Computed values

At the r²SCAN+rVV10 level, Ca2LaSe3 in Immm shows an absorption cross section per unit volume of a small sphere in water from 400 to 700 nm of 5.1 μm²/μm³ and an absorption cross section per unit volume of a small sphere in water from 700 to 1350 nm of 25 μm²/μm³.
According to r2SCAN, hexagonal Pd6Al2P in P-62m has an absorption cross section per unit volume of a small sphere in water from 400 to 700 nm of 17 μm²/μm³ and an absorption cross section per unit volume of a small sphere in water from 700 to 1350 nm of 6.8 μm²/μm³.
According to r2SCAN, monoclinic Sr5Cu2Zn5 in C2/m has an absorption cross section per unit volume of a small sphere in water from 400 to 700 nm of 37 μm²/μm³ and an absorption cross section per unit volume of a small sphere in water from 700 to 1350 nm of 4.9 μm²/μm³.
At the r2SCAN level, orthorhombic Mg2Pd8Se in Immm shows an absorption cross section per unit volume of a small sphere in water from 400 to 700 nm of 19 μm²/μm³ and an absorption cross section per unit volume of a small sphere in water from 700 to 1350 nm of 5.2 μm²/μm³.
At the r2SCAN level, rhombohedral YMg2Au4Al in R-3m shows an absorption cross section per unit volume of a small sphere in water from 400 to 700 nm of 14 μm²/μm³ and an absorption cross section per unit volume of a small sphere in water from 700 to 1350 nm of 3.9 μm²/μm³.
According to r2SCAN, rhombohedral Ti3Rh4Cu in R-3m has an absorption cross section per unit volume of a small sphere in water from 400 to 700 nm of 7.5 μm²/μm³ and an absorption cross section per unit volume of a small sphere in water from 700 to 1350 nm of 4.4 μm²/μm³.
At the r2SCAN level, orthorhombic Ni2Cu5Ga in Pbam shows an absorption cross section per unit volume of a small sphere in water from 400 to 700 nm of 20 μm²/μm³ and an absorption cross section per unit volume of a small sphere in water from 700 to 1350 nm of 3.7 μm²/μm³.
According to r2SCAN, tetragonal LaAu2Al2 in P4/nmm has an absorption cross section per unit volume of a small sphere in water from 400 to 700 nm of 23 μm²/μm³ and an absorption cross section per unit volume of a small sphere in water from 700 to 1350 nm of 6.1 μm²/μm³.
At the r2SCAN level, Pd2Au8Sn in C2/m shows an absorption cross section per unit volume of a small sphere in water from 400 to 700 nm of 23 μm²/μm³ and an absorption cross section per unit volume of a small sphere in water from 700 to 1350 nm of 4.1 μm²/μm³.
According to r²SCAN+rVV10, rhombohedral Ba2RhGa in R3m has an absorption cross section per unit volume of a small sphere in water from 400 to 700 nm of 27 μm²/μm³ and an absorption cross section per unit volume of a small sphere in water from 700 to 1350 nm of 8.3 μm²/μm³.
According to r2SCAN, tetragonal Ca2Ni3RhSb4 in P-4m2 has an absorption cross section per unit volume of a small sphere in water from 400 to 700 nm of 23 μm²/μm³ and an absorption cross section per unit volume of a small sphere in water from 700 to 1350 nm of 7.3 μm²/μm³.
According to r2SCAN, orthorhombic Sc6PtGa5 in Cmmm has an absorption cross section per unit volume of a small sphere in water from 400 to 700 nm of 15 μm²/μm³ and an absorption cross section per unit volume of a small sphere in water from 700 to 1350 nm of 4.7 μm²/μm³.
According to r2SCAN, tetragonal AcRhPO in P4/nmm has an absorption cross section per unit volume of a small sphere in water from 400 to 700 nm of 13 μm²/μm³ and an absorption cross section per unit volume of a small sphere in water from 700 to 1350 nm of 11 μm²/μm³.
At the r2SCAN level, hexagonal SrPtAs in P6_3/mmc shows an absorption cross section per unit volume of a small sphere in water from 400 to 700 nm of 28 μm²/μm³ and an absorption cross section per unit volume of a small sphere in water from 700 to 1350 nm of 4.6 μm²/μm³.
At the r2SCAN level, rhombohedral SrCuAu4Zn2 in R-3m shows an absorption cross section per unit volume of a small sphere in water from 400 to 700 nm of 24 μm²/μm³ and an absorption cross section per unit volume of a small sphere in water from 700 to 1350 nm of 2.6 μm²/μm³.
According to r²SCAN+rVV10, orthorhombic CaRhBi2 in Cmcm has an absorption cross section per unit volume of a small sphere in water from 400 to 700 nm of 15 μm²/μm³ and an absorption cross section per unit volume of a small sphere in water from 700 to 1350 nm of 6.7 μm²/μm³.
According to r²SCAN+rVV10, Ni2CuBi4 in Cmcm has an absorption cross section per unit volume of a small sphere in water from 400 to 700 nm of 13 μm²/μm³ and an absorption cross section per unit volume of a small sphere in water from 700 to 1350 nm of 4.8 μm²/μm³.
At the r2SCAN level, tetragonal Ca2Pd3Ga4Ge in P-4m2 shows an absorption cross section per unit volume of a small sphere in water from 400 to 700 nm of 24 μm²/μm³ and an absorption cross section per unit volume of a small sphere in water from 700 to 1350 nm of 4.4 μm²/μm³.
At the r2SCAN level, trigonal CaCu2AgAs2 in P-3m1 shows an absorption cross section per unit volume of a small sphere in water from 400 to 700 nm of 12 μm²/μm³ and an absorption cross section per unit volume of a small sphere in water from 700 to 1350 nm of 10 μm²/μm³.
At the r2SCAN level, monoclinic MgRh3Ir2 in C2/m shows an absorption cross section per unit volume of a small sphere in water from 400 to 700 nm of 9.3 μm²/μm³ and an absorption cross section per unit volume of a small sphere in water from 700 to 1350 nm of 2.1 μm²/μm³.
According to r2SCAN, orthorhombic YPt2In in Amm2 has an absorption cross section per unit volume of a small sphere in water from 400 to 700 nm of 15 μm²/μm³ and an absorption cross section per unit volume of a small sphere in water from 700 to 1350 nm of 4.1 μm²/μm³.
At the r2SCAN level, orthorhombic FeCoAlSi in Pmmm shows an absorption cross section per unit volume of a small sphere in water from 400 to 700 nm of 15 μm²/μm³ and an absorption cross section per unit volume of a small sphere in water from 700 to 1350 nm of 5.5 μm²/μm³.
According to r2SCAN, tetragonal Ba2Ag3AlGe4 in P-4m2 has an absorption cross section per unit volume of a small sphere in water from 400 to 700 nm of 16 μm²/μm³ and an absorption cross section per unit volume of a small sphere in water from 700 to 1350 nm of 8.7 μm²/μm³.